First-principles data

When ordered MoS₁.₂₅Se₀.₇₅ in #8 is calculated with HISS+SOC, the calculated smallest direct gap is 1.649 eV.
We ran HSE on Ga₂Al₂B₃P₇ in #119 and found that its calculated smallest direct gap is 1.496 eV.
When Na₂HgBr₄ in #65 is calculated with BEEF-vdW, the calculated smallest direct gap is 1.840 eV.
When Sn2OFBr in Cmme (+5.4% shear strain between [010] and [001]) is calculated with HSE, the calculated smallest direct gap is 2.685 eV.
When TiSi3C4 in Pmm2 (+1% biaxial strain in the (001) plane) is calculated with DD-r2SCANH, the calculated smallest direct gap is 2.433 eV.
When Rb₂PtSe₂ in #71 is calculated with HSE, the calculated smallest direct gap is 2.667 eV.
When NaAlAsH in P63mc is calculated with HSE, the calculated smallest direct gap is 3.395 eV.
When MgTe in #136 is calculated with evGW@r2SCAN, the calculated smallest direct gap is 4.462 eV. When MgTe (zincblende, F-43m) is measured, the band gap is 3.4 eV (direct, low temperature).
We ran r2SCAN+D3(BJ) on CH₃N₃O₂S in #2 and found that its calculated smallest direct gap is 4.635 eV.
When OsIn₃ in #136 is calculated with N12, the calculated smallest direct gap is 0.727 eV.
We ran HSE on Sr₂CuO₂F in #166 and found that its calculated smallest direct gap is 4.104 eV.
When C10H8BrN3O2 in P21/m (+2% biaxial strain in the (001) plane) is calculated with GW (G₀W₀@r2SCAN), the calculated smallest direct gap is 5.060 eV.